Computed values

Compound & Space group & Method & Remark & Result & observed \\
\hline
ScSBr & P4_2/mmc & an independent-particle absorption spectrum (r2SCAN, shifted to HSE06's gap) & - & refractive-index anisotropy at 589 nm 0.187; refractive index n (λ = 589 nm) 2.44; calculated absorption onset offset E_onset − E_g 0.82 eV & - \\
La-Co-Sn compound LaCoSn & P4/nmm & r²SCAN & - & mass density 7.04 g/cm³; electronic density of states at the Fermi level N(E_F) 0.35 per eV per atom & - \\
Hg3W7As2S12 & P-6 & HSE06 & - & calculated smallest direct band-gap energy E_g,dir 1.65 eV; mass density 5.96 g/cm³; energy above the convex hull of competing phases 25 meV per atom & - \\
GeF4 & I-43m & r2SCAN+D4 & - & mass density 3.28 g/cm³ & density = 3.148 g/cm³ (solid) \\
Cs2AgVCl6 (cesium silver vanadium chloride) & P-3m1 & r2SCAN+rVV10 & the magnetic order is undecided & site magnetic moment (max.) 1.75 μ_B; magnetisation μ_0M 0.08 T; min(E_non-FM) − E_FM 0.0 meV per magnetic atom & - \\
AlGa3P4 (aluminum gallium phosphide) & I-42m & PET-OMat-S (machine-learned potential) & - & average lattice thermal conductivity at 300 K 45.52 W m-1 K-1; basal-plane (⊥ c) lattice thermal conductivity at T = 300 K 46.81 W m-1 K-1; c-axis component of the lattice thermal conductivity tensor at 300 K 42.95 W m-1 K-1; average κ_L at 300 K (isotopically pure) 46.64 W m-1 K-1 & - \\
Li2Mg2In & R3m & r²SCAN & - & E_f -0.2 eV per atom & - \\
Er-Au compound Er11Au3 & P2_1/m & GGA-PBEsol & - & mass density 11.15 g/cm³; electronic density of states at the Fermi level N(E_F) 1.01 per eV per atom & - \\